{"formula": "lutetium manganese cobalt boride LuMnCoB2", "sg": "I-4m2", "xc": "r2SCAN meta-GGA", "remark": "the magnetic order is undecided", "magnetic moment [μB per formula unit]": 0.00}
{"formula": "Ba-Mg-Ga compound BaMgGa", "sg": "P4/nmm", "xc": "DFT (PBEsol)", "magnetic moment [μB per formula unit]": 0.00}
{"formula": "vanadium tin germanide V6SnGe", "sg": "Amm2", "xc": "r2SCAN meta-GGA", "magnetic moment [μB per formula unit]": 1.97}
{"formula": "cesium neptunium oxide CsNpO4", "sg": "P4/nmm", "xc": "r2SCAN meta-GGA", "magnetic moment [μB per formula unit]": 0.00}
{"formula": "niobium vanadium boride NbVB2", "sg": "Amm2", "xc": "r2SCAN meta-GGA", "magnetic moment [μB per formula unit]": 0.00}
{"formula": "Fe-In-Ga-Al compound Fe6InGa3Al2", "sg": "Cm", "xc": "MS0", "remark": "another spin order may be lower", "magnetic moment [μB per formula unit]": 10.74}
{"formula": "Gd-Ni-In compound Gd3Ni6In2", "sg": "Im-3m", "xc": "r2SCAN meta-GGA", "remark": "the magnetic order is undecided", "magnetic moment [μB per formula unit]": 22.13}
{"formula": "In2SeS", "sg": "P3m1", "xc": "rev-vdW-DF2", "magnetic moment [μB per formula unit]": 0.00}
{"formula": "lanthanum copper fluoride LaCuF6", "sg": "R-3", "xc": "optB88-vdW+U+SOC", "remark": "other calculations of this phase find no net moment", "magnetic moment [μB per formula unit]": 2.00}
{"formula": "ZnMgGe2As4", "sg": "I-4", "xc": "r2SCAN+rVV10", "magnetic moment [μB per formula unit]": 0.00}
{"formula": "cesium cobalt sulfide CsCo2S2", "sg": "I4/mmm", "xc": "BLYP", "remark": "other calculations of this phase find no net moment", "magnetic moment [μB per formula unit]": 3.79}
{"formula": "silver iron chloride AgFe2Cl8", "sg": "C2/m", "xc": "r2SCAN+U", "magnetic moment [μB per formula unit]": 0.00}
{"formula": "Au-Cd-Sn compound AuCdSn3", "sg": "R-3m", "xc": "r2SCAN meta-GGA", "magnetic moment [μB per formula unit]": 0.00}
{"formula": "HgIn4Te2Se", "sg": "P2/m", "xc": "r2SCAN+rVV10", "magnetic moment [μB per formula unit]": 0.00}
{"formula": "Rb3HfSbS2", "sg": "Cm", "xc": "DFT (PBE)", "magnetic moment [μB per formula unit]": 0.00}
{"formula": "sodium tantalum telluride NaTaTe2", "sg": "P63/mmc", "xc": "r2SCAN meta-GGA", "magnetic moment [μB per formula unit]": 0.00}
{"formula": "silver vanadium oxide AgVO3", "sg": "Pmc21", "xc": "r2SCAN meta-GGA", "magnetic moment [μB per formula unit]": 0.00}
{"formula": "zinc oxide ZnO", "xc": "HSE06 hybrid DFT", "magnetic moment [μB per formula unit]": 0.00}
{"formula": "rubidium bismuth oxide Rb3Bi4O12", "sg": "Im-3m", "xc": "r2SCAN meta-GGA", "remark": "the magnetic order is undecided", "magnetic moment [μB per formula unit]": 1.57}
{"formula": "Pt-Zn-Ga compound PtZnGa", "sg": "Pnma", "xc": "r2SCAN meta-GGA", "magnetic moment [μB per formula unit]": 0.00}
{"formula": "Co-Pt compound Co8Pt3", "sg": "C2/m", "xc": "r2SCAN meta-GGA", "magnetic moment [μB per formula unit]": 16.43}
{"formula": "potassium gold phosphide K2AuP", "sg": "Cmcm", "xc": "HSE06 hybrid DFT", "magnetic moment [μB per formula unit]": 0.00}
{"formula": "zirconium ruthenium antimonide Zr5RuSb2", "sg": "I4/mcm", "xc": "r2SCAN meta-GGA", "magnetic moment [μB per formula unit]": 0.00}
{"formula": "PbFeTeO6", "sg": "P-31m", "xc": "r2SCAN meta-GGA", "remark": "doubtful; another spin order may be lower", "magnetic moment [μB per formula unit]": 2.21}